Computed values

TlSr(CO3)2 [C2/c]
functional: HSE06
calculated Eg (with SOC): 0.00 eV

Ba5 S4 Te1 [C2/m], calculated at 600 K
functional: r2SCAN+rVV10
ω at 50% κph accumulation (100 nm grains): 42 cm⁻¹
ω at 90% κph accumulation (100 nm grains): 93 cm⁻¹

Sc4TiO8 [C2/m], -1.5% biaxial strain in the (010) plane
functional: MACE-MPA-0 (machine-learned potential)
strain-induced change in total energy: 4.133 meV atom⁻¹
average in-plane stress (σxx + σyy)/2 (tensile > 0): -3.514 GPa

Ge2Sb2Se5 [P-3m1], Sb vacancy
functional: r2SCAN+rVV10 with HSE06 band edges
remark: Its formation energy is below zero at every Fermi level, so either the crystal takes up this defect in bulk, or a competing phase that would limit it isn't listed
trap level Et − Ev (0/−): 0.00 eV
trap depth Ec − Et (0/−): 0.46 eV
trap level Et − Ev (−/2−): 0.00 eV
trap depth Ec − Et (−/2−): 0.46 eV
trap level Et − Ev (2−/3−): 0.01 eV
trap depth Ec − Et (2−/3−): 0.45 eV

Cl8 Ge2 Mg1 Pb1 [P-1]
functional: r2SCAN+rVV10
nearest-neighbour bond length d(Ge–Cl): 2.34 Å
nearest-neighbour bond length d(Mg–Cl): 2.45 Å
nearest-neighbour bond length d(Pb–Cl): 2.85 Å

YTaCo4B4 [P4/mmm]
functional: r2SCAN
interband ε2 at 3 eV: 13
interband ε2 at 5 eV: 8.5

Rh(001)/C(111) (diamond type) interface
functional: r2SCAN+rVV10
remark: this method failed its lab check
reversible work per unit area to separate the interface into two free surfaces: 2.77 J/m^2
work of adhesion Wad (at most 2γ_metal): 2.77 J/m^2
wetting angle: 96 degrees
expt.: Rh on C (graphite): work of adhesion 3.185 J/m² (2273 K, liquid metal, carbon-free melt, non-equilibrium contact)

Gd2BiO2(001)/NaCl(100) interface
functional: r2SCAN+rVV10
shortest distance across the interface: 3.08 Å
interface dipole: 2.29 eV

B2 Pr1 Ru2 [Fddd]
functional: r2SCAN
remark: metallic, and in good metals electrons carry most of the heat
ratio of bulk to shear moduli (K/G): 3.04
vl: 5.69 km s⁻¹
transverse sound velocity: 2.72 km s⁻¹
Debye-averaged speed of sound: 3.06 km s⁻¹
ΘD: 370 K
minimum lattice contribution to the thermal conductivity: 1.0 W/mK

Ag1 F5 Te1 [C2/c]
functional: r2SCAN
EFG Vzz (Ag): 6.30 ×10²¹ V/m²
asymmetry parameter of the electric field gradient at Ag: 0.91
EFG Vzz (Te): 17.4 ×10²¹ V/m²
asymmetry parameter of the electric field gradient at Te: 0.05

Ba1 Ca1 Si4 [P6/mmm], periodic 1/1 multilayer
functional: HSE06
heat of formation: -0.29 eV atom⁻¹

Ni6Al2B [Fm-3m]
functional: r2SCAN
remark: metallic, and in good metals electrons carry most of the heat
ratio of bulk to shear moduli (K/G): 3.11
vl: 6.36 km s⁻¹
transverse sound velocity: 3.01 km s⁻¹
Debye-averaged speed of sound: 3.39 km s⁻¹
ΘD: 459 K
minimum lattice contribution to the thermal conductivity: 1.4 W/mK